Calculated properties

At the DFT-r2SCAN level, Cu1 Nb1 Ni1 in Immm, orthorhombic shows a minimum Cu–Cu interatomic distance of 2.41 angstrom, a nearest-neighbour Ni–Cu distance of 2.41 angstrom and a minimum Nb–Nb interatomic distance of 2.58 angstrom.

At the DFT-r2SCAN level, Ba8 Ga1 Ge2 in C2/m, monoclinic shows a nearest-neighbour Ba–Ge distance of 3.28 angstrom and a nearest-neighbour Ba–Ga distance of 3.45 angstrom.

According to r²SCAN+rVV10, Br5 Nb1 Rb2 S1 in I4mm, tetragonal has a nearest-neighbour Nb–S distance of 2.19 angstrom, a nearest-neighbour Nb–Br distance of 2.57 angstrom and a nearest-neighbour Rb–Br distance of 3.65 angstrom.

At the r²SCAN+rVV10 level, Ho1 Se4 Tb1 Tl2 in P2/m, monoclinic shows a nearest-neighbour Ho–Se distance of 2.85 angstrom, a nearest-neighbour Tb–Se distance of 2.87 angstrom and a nearest-neighbour Tl–Se distance of 3.28 angstrom.

At the DFT-r2SCAN level, Co1 Mn2 N1 Zn1 in P4/mmm, tetragonal shows a nearest-neighbour Co–N distance of 1.88 angstrom, a nearest-neighbour Mn–N distance of 1.97 angstrom and a nearest-neighbour Mn–Zn distance of 2.72 angstrom.

At the DFT-r2SCAN level, La6Ru2Rh in C2/m shows a nearest-neighbour La–Ru distance of 2.74 angstrom and a nearest-neighbour La–Rh distance of 2.88 angstrom.

At the r²SCAN+rVV10 level, Co1 Ga1 La2 Sb1 in P4/mmm, tetragonal shows a nearest-neighbour Co–Ga distance of 2.29 angstrom, a nearest-neighbour La–Co distance of 2.62 angstrom and a nearest-neighbour La–Sb distance of 3.48 angstrom.

At the DFT-r2SCAN level, Al1 Si1 Ti1 in Cmcm, orthorhombic shows a minimum Si–Si interatomic distance of 2.57 angstrom, a minimum Al–Al interatomic distance of 2.61 angstrom and a nearest-neighbour Ti–Si distance of 2.62 angstrom.

At the DFT-r2SCAN level, La3 Pt2 Ru1 Sn3 in P-62m, hexagonal shows a nearest-neighbour Ru–Sn distance of 2.80 angstrom, a nearest-neighbour Pt–Sn distance of 2.95 angstrom and a nearest-neighbour La–Pt distance of 3.12 angstrom.

According to DFT-r2SCAN, Rh5Ga2Al in Pbam has a nearest-neighbour Rh–Al distance of 2.44 angstrom and a nearest-neighbour Rh–Ga distance of 2.54 angstrom.

At the DFT-r2SCAN level, RbCuSb2Se4·H2O in Pnma, orthorhombic shows a nearest-neighbour O–H distance of 0.97 angstrom, a nearest-neighbour Cu–Se distance of 2.45 angstrom, a nearest-neighbour H–Se distance of 2.53 angstrom, a nearest-neighbour Sb–Se distance of 2.55 angstrom and a nearest-neighbour Rb–O distance of 2.96 angstrom.

At the r²SCAN+U level, C1 Cu1 Na2 O7 S1 in P21/m, monoclinic shows a nearest-neighbour C–O distance of 1.24 angstrom, a nearest-neighbour S–O distance of 1.46 angstrom, a nearest-neighbour Cu–O distance of 1.98 angstrom and a nearest-neighbour Na–O distance of 2.29 angstrom.